Simulation summary

rock-salt TaC (space group Fm-3m) was studied in r²SCAN, where its electrical resistivity at 300 K equals 20 uOhm cm. Experiment gives it a resistivity of 30 μΩ cm (NaCl type). rhombohedral HfTiC2 (hafnium titanium carbide) (space group R-3m) was studied in r²SCAN, where its electrical resistivity at 300 K equals 14 uOhm cm. hexagonal HfNbN2 (hafnium niobium nitride) (space group P-6m2) (on the lattice of HfWN2) was studied in r²SCAN (remark: doubtful), where its electrical resistivity at 300 K equals 36 uOhm cm. Within r²SCAN, orthorhombic SrIrGe2 (strontium iridium germanide) (space group Cmcm) is found to have an electrical resistivity at 300 K of 38 uOhm cm.